DFT results

crystal  symmetry  system  theory  result
triclinic ZnGa2Te3S  P1, No. 1  positive charge carriers (holes)  HSE06 + SOC  S (900 K, doping 1e+18 cm⁻³) 644 uV/K; S (900 K, doping 1e+19 cm⁻³) 448 uV/K; S (900 K, doping 1e+20 cm⁻³) 265 uV/K; S (900 K, doping 1e+21 cm⁻³) 125 uV/K
triclinic EuMo6S8(1-10) slab  -  top layer a half layer of S, then S  DFT-r2SCAN  atom-projected moment m of the Eu atoms closest to the surface 6.67 μB